{"compound": "V2AlC (0001) on top of cubic ZrO2 (111), lattice match 2", "method": "r2SCAN+rVV10", "remark": "this method failed a lab check: work of separation", "work per unit area to separate the interface into two free surfaces [J/m^2]": 2.77}
{"compound": "Im-3m Cr(110) on Fd-3m MgSc2S4(110)", "method": "r2SCAN+rVV10", "remark": "this method failed a lab check: work of separation", "work per unit area to separate the interface into two free surfaces [J/m^2]": 1.53}
{"compound": "PbS (100) on top of Cu2CdGeTe4 (001)", "method": "r2SCAN+rVV10", "work per unit area to separate the interface into two free surfaces [J/m^2]": 0.54, "shortest nearest-neighbor distance across the interface [angstrom]": 2.27}
{"compound": "Nd (0001) on top of Ta (110)", "method": "r2SCAN+rVV10", "work per unit area to separate the interface into two free surfaces [J/m^2]": 2.92, "shortest nearest-neighbor distance across the interface [angstrom]": 2.95, "Φ(Nd) − Φ(Ta) [eV]": -1.64}
{"compound": "FeRh (110) on top of hexagonal NbN (10-10)", "method": "r2SCAN+rVV10", "work per unit area to separate the interface into two free surfaces [J/m^2]": 2.78, "shortest nearest-neighbor distance across the interface [angstrom]": 1.91, "Φ(FeRh) − Φ(NbN) [eV]": -0.793}
{"compound": "NiAl (110) on top of BeO (10−10)", "method": "r2SCAN+rVV10", "remark": "this method failed a lab check: a work of adhesion's change between two substrates", "reversible work per unit area to separate the interface into two free surfaces [J/m^2]": 0.67, "effective work of adhesion min(W_sep, 2γ_metal) [J/m^2]": 0.67, "equilibrium wetting angle θeq [degrees]": 132}
{"compound": "Fdd2 Ba3P4(110) on Pmc21 InGaN2(010) [wurtzite (10-10)]", "method": "r2SCAN+rVV10", "work per unit area to separate the interface into two free surfaces [J/m^2]": 1.48, "shortest nearest-neighbor distance across the interface [angstrom]": 1.80, "dipole-induced potential shift at the interface [eV]": -0.731}
{"compound": "WS2 (0001) on top of rhombohedral LaAlO3 (0001)", "method": "r2SCAN+rVV10", "work per unit area to separate the interface into two free surfaces [J/m^2]": 0.38, "shortest nearest-neighbor distance across the interface [angstrom]": 2.99, "dipole-induced potential shift at the interface [eV]": 0.03}
{"compound": "Cu3Au (111) on top of TaB2 (0001)", "method": "r2SCAN+rVV10", "work per unit area to separate the interface into two free surfaces [J/m^2]": 4.17, "shortest nearest-neighbor distance across the interface [angstrom]": 2.57, "Φ(Cu3Au) − Φ(TaB2) [eV]": 0.03}
{"compound": "YRh2 (110) on top of Cu6Sn5 (001)", "method": "r2SCAN+rVV10", "work per unit area to separate the interface into two free surfaces [J/m^2]": 2.96, "shortest nearest-neighbor distance across the interface [angstrom]": 2.47, "Φ(YRh2) − Φ(Cu6Sn5) [eV]": -0.33}
{"compound": "rhombohedral CuAlO2 (01-12) on top of GeS (100)", "method": "r2SCAN+rVV10", "work per unit area to separate the interface into two free surfaces [J/m^2]": 0.524, "shortest nearest-neighbor distance across the interface [angstrom]": 2.69, "dipole-induced potential shift at the interface [eV]": 0.0503}
{"compound": "ScAl3 (100) on top of MgH2 (100)", "method": "r2SCAN+rVV10", "remark": "this method failed a lab check: work of separation", "work per unit area to separate the interface into two free surfaces [J/m^2]": 0.99}
{"compound": "hexagonal NbN (10-10) on top of CoSi (100)", "method": "r2SCAN+rVV10", "work per unit area to separate the interface into two free surfaces [J/m^2]": 2.02, "shortest nearest-neighbor distance across the interface [angstrom]": 1.79, "Φ(NbN) − Φ(CoSi) [eV]": 1.01}
{"compound": "Pm-3m Pd3Sn(110) on P-43m Cu3NbS4(110), fit 2", "method": "r2SCAN+rVV10", "remark": "this method failed a lab check: work of separation", "work per unit area to separate the interface into two free surfaces [J/m^2]": 1.55}
{"compound": "Ir (001) on top of BaO-terminated BaSnO3 (001)", "method": "r2SCAN+rVV10", "remark": "the interface didn't stay intact; this method failed a lab check: a work of adhesion's change between two substrates", "reversible work per unit area to separate the interface into two free surfaces [J/m^2]": 1.00, "effective work of adhesion min(W_sep, 2γ_metal) [J/m^2]": 1.00, "equilibrium wetting angle θeq [degrees]": 136}
{"compound": "SrAg5 (10-10) on top of α-W (110)", "method": "r2SCAN+rVV10", "work per unit area to separate the interface into two free surfaces [J/m^2]": 2.77, "shortest nearest-neighbor distance across the interface [angstrom]": 2.73, "Φ(SrAg5) − Φ(W) [eV]": -0.835}
{"compound": "WB2 (0001) on top of Ru (0001), lattice match 2", "method": "r2SCAN+rVV10", "work per unit area to separate the interface into two free surfaces [J/m^2]": 5.88, "shortest nearest-neighbor distance across the interface [angstrom]": 2.49, "Φ(WB2) − Φ(Ru) [eV]": -0.251}
{"compound": "LaPd3 (110) on top of FeRh (110)", "method": "r2SCAN+rVV10", "work per unit area to separate the interface into two free surfaces [J/m^2]": 3.60, "shortest nearest-neighbor distance across the interface [angstrom]": 2.47, "Φ(LaPd3) − Φ(FeRh) [eV]": -0.65}
{"compound": "Ta (110) on top of Ta2B (101)", "method": "r2SCAN+rVV10", "reversible work per unit area to separate the interface into two free surfaces [J/m^2]": 4.61, "effective work of adhesion min(W_sep, 2γ_metal) [J/m^2]": 4.61, "equilibrium wetting angle θeq [degrees]": 52, "interfacial separation [angstrom]": 2.08}
{"compound": "Y3Al5O12 (110) on top of TiPtGe (110)", "method": "r2SCAN+rVV10", "work per unit area to separate the interface into two free surfaces [J/m^2]": 2.23, "shortest nearest-neighbor distance across the interface [angstrom]": 1.77, "dipole-induced potential shift at the interface [eV]": -1.26}
{"compound": "Cr3C2 (001) on top of LaCuO3 (01-12)", "method": "r2SCAN+rVV10", "work per unit area to separate the interface into two free surfaces [J/m^2]": 6.14, "shortest nearest-neighbor distance across the interface [angstrom]": 1.78, "Φ(Cr3C2) − Φ(LaCuO3) [eV]": -1.57}
{"compound": "LaH2 (111) on top of HoS (100)", "method": "r2SCAN+rVV10", "work per unit area to separate the interface into two free surfaces [J/m^2]": 0.977, "shortest nearest-neighbor distance across the interface [angstrom]": 2.22, "Φ(LaH2) − Φ(HoS) [eV]": 0.181}
{"compound": "BaMg2P2 (10-11) on top of SrTa4O11 (11-22)", "method": "r2SCAN+rVV10", "work per unit area to separate the interface into two free surfaces [J/m^2]": 0.92, "shortest nearest-neighbor distance across the interface [angstrom]": 1.93, "dipole-induced potential shift at the interface [eV]": -0.65}
{"compound": "WSe2 (0001) on top of GeSe (100)", "method": "r2SCAN+rVV10", "work per unit area to separate the interface into two free surfaces [J/m^2]": 0.383, "shortest nearest-neighbor distance across the interface [angstrom]": 3.43, "dipole-induced potential shift at the interface [eV]": -0.0455}
{"compound": "CoPt (101) on top of CaAl4O7 (100)", "method": "r2SCAN+rVV10", "remark": "this method failed a lab check: work of separation", "work per unit area to separate the interface into two free surfaces [J/m^2]": 0.869}
{"compound": "RbN3 (100) on top of hexagonal MoTe2 (0001)", "method": "r2SCAN+rVV10", "work per unit area to separate the interface into two free surfaces [J/m^2]": 0.265, "shortest nearest-neighbor distance across the interface [angstrom]": 3.43, "dipole-induced potential shift at the interface [eV]": -0.124}
{"compound": "P63/mcm Sc5Si3(10-11) on Cmcm FeAl6(001)", "method": "r2SCAN+rVV10", "work per unit area to separate the interface into two free surfaces [J/m^2]": 2.74, "shortest nearest-neighbor distance across the interface [angstrom]": 2.37, "Φ(Sc5Si3) − Φ(FeAl6) [eV]": -1.10}
{"compound": "TiS2 (0001) on top of BaSiO3 (001)", "method": "r2SCAN+rVV10", "work per unit area to separate the interface into two free surfaces [J/m^2]": 0.333, "shortest nearest-neighbor distance across the interface [angstrom]": 2.90, "dipole-induced potential shift at the interface [eV]": 0.802}
{"compound": "Ir (111) on top of tetragonal zirconia-type ZrO2 (001)", "method": "r2SCAN+rVV10", "remark": "this method failed a lab check: a work of adhesion's change between two substrates", "reversible work per unit area to separate the interface into two free surfaces [J/m^2]": 1.35, "effective work of adhesion min(W_sep, 2γ_metal) [J/m^2]": 1.35, "equilibrium wetting angle θeq [degrees]": 122}
{"compound": "P42/mnm RuO2(110) on Pnma CaSc2O4(001)", "method": "r2SCAN+rVV10", "remark": "this method failed a lab check: work of separation", "work per unit area to separate the interface into two free surfaces [J/m^2]": 0.98}
{"compound": "ZrSe2 (0001) on top of Sr2GeSe4 (010)", "method": "r2SCAN+rVV10", "work per unit area to separate the interface into two free surfaces [J/m^2]": 0.30, "shortest nearest-neighbor distance across the interface [angstrom]": 3.18, "dipole-induced potential shift at the interface [eV]": 0.69}
{"compound": "P63/mcm Sc5Ge3(10-11) on P21/m MoTe2(001)", "method": "r2SCAN+rVV10", "work per unit area to separate the interface into two free surfaces [J/m^2]": 1.15, "shortest nearest-neighbor distance across the interface [angstrom]": 2.76, "Φ(Sc5Ge3) − Φ(MoTe2) [eV]": -1.42}